PET-OMat-S (machine-learned potential) gives Hg2MgS6Zn3 (space group Pm) a unit-cell volume of 274.0 Å³, a number of formula units Z of 1 and a volume per atom of 22.84 Å³. revTPSS predicts that Magnéli phase O9V5 has a unit cell volume of 280.6 Å³ and a number of formula units Z of 2. HSE06 predicts that MgScSnZn (space group F-43m) has a volume of the unit cell of 329.8 Å³ and a number of atoms in the cell of 16. r²SCAN predicts that AuTi15O32 (space group P-1) has a unit cell volume of 505.0 Å³, a number of atoms in the cell of 48 and a volume per atom of 10.52 Å³. r2SCANh gives La7Cu8GaO16 (space group P-1) a unit-cell volume of 1108 Å³, a number of atoms in the cell of 64 and a volume per atom of 17.31 Å³. r²SCAN predicts that AlLu (space group Pm-3m) has a unit-cell volume (Z = 1) of 42.60 Å³ and a volume per atom of 21.30 Å³. PBEsol gives Br2CsI4In2Y (space group P1) a volume of the conventional unit cell (Z = 1) of 443.2 Å³. r²SCAN predicts that Cu2ZnGeS4 (space group Fmm2) has a volume of the conventional unit cell of 592.3 Å³ and a number of atoms in the cell of 32. r²SCAN predicts that CuRh3 (space group I4/mmm) has a unit cell volume of 105.9 Å³, a number of atoms in the cell of 8 and a volume per atom of 13.24 Å³. LDA gives chalcopyrite MgN2Si a unit-cell volume of 165.8 Å³ and a number of formula units Z of 4. SevenNet-0 (machine-learned potential) predicts that PbS2 (space group I4/mcm) has a unit cell volume of 292.6 Å³ and a number of atoms in the cell of 12. r²SCAN predicts that InRh2Zn (space group P4/mmm) has a volume of the unit cell (4 atoms) of 59.72 Å³. vdW-DF-cx predicts that α-Hg3K2S8Sn2 has a unit cell volume of 1627 Å³ and a number of formula units Z of 4. r²SCAN gives HfTcTi (space group I4mm) a unit-cell volume (Z = 2) of 105.1 Å³. non-SCC DFTB (tight binding) predicts that α-quartz O2Si has a unit-cell volume of 110.7 Å³ and a number of atoms in the cell of 9. r2SCAN+U predicts that La2ZnNiO6 (space group P21/c) has a unit cell volume of 230.2 Å³, a number of atoms in the cell of 20 and a volume per atom of 11.51 Å³. r²SCAN gives CuGaNb (space group I4/mmm) a unit cell volume of 177.8 Å³, a number of formula units Z of 4 and a volume per atom of 14.82 Å³. r²SCAN gives CuNbO3 (space group C2/m) a volume of the conventional unit cell (40 atoms) of 549.3 Å³ and a volume per atom of 13.73 Å³. r²SCAN predicts that Ca2LaAg2 (space group P4/mbm) has a cell volume V (10 atoms) of 294.2 Å³ and a volume per atom of 29.42 Å³. r2SCAN+D4 gives TaIO2F4 (space group C2) a volume of the conventional unit cell (Z = 2) of 257.8 Å³ and a volume per atom of 16.11 Å³. LDA gives SSeTi2 (space group Imm2) a cell volume V (8 atoms) of 120.2 Å³ and a volume per atom of 15.02 Å³. PBEsol predicts that AlPN2 (space group P-4m2) has a unit-cell volume (8 atoms) of 85.80 Å³ and a volume per atom of 10.72 Å³. r²SCAN gives Na2AcIrH8 (space group P-3m1) a unit-cell volume (Z = 1) of 137.9 Å³ and a volume per atom of 11.49 Å³. r²SCAN predicts that CaCu3O12Pt4 (space group Im-3) has a cell volume V of 422.4 Å³ and a number of formula units Z of 2. PBEsol gives Li3NbO4 (space group C2/m) a unit cell volume (16 atoms) of 147.3 Å³. PBEsol gives Ga3RuSr (space group I4mm) a conventional cell volume (Z = 2) of 199.3 Å³. r²SCAN gives Fr2NbRbTe4 (space group I-42m) a cell volume V of 784.8 Å³, a number of atoms in the cell of 16 and a volume per atom of 49.05 Å³. r²SCAN predicts that Ni3P4PdZr3 (space group Pm) has a unit cell volume of 167.5 Å³ and a number of formula units Z of 1. r²SCAN predicts that CsCl-type LuHg (space group Pm-3m) has a conventional cell volume of 47.60 Å³ and a number of formula units Z of 1. r²SCAN gives Hf3Mo4TiV6 (space group Cm) a cell volume of 442.1 Å³ and a number of atoms in the cell of 28. r2SCAN+D3(BJ)-ATM predicts that Li2MgTiO4 (space group I-4m2) has a unit cell volume of 140.1 Å³ and a number of atoms in the cell of 16. r²SCAN predicts that NbO3Sc (space group Pmmn) has a cell volume V of 455.6 Å³ and a number of atoms in the cell of 40.